First-principles data

| formula | space group | theory | elastic stiffness C11 [GPa] | elastic stiffness C12 [GPa] | elastic stiffness C13 [GPa] | elastic stiffness C33 [GPa] | elastic stiffness C44 [GPa] | elastic stiffness C66 [GPa] |
|---|---|---|---|---|---|---|---|---|
| Ag$_6$BaSe$_4$ | I4/mmm | r2SCAN | 76.2 | 40.3 | 50.1 | 86.1 | 13.7 | 13.4 |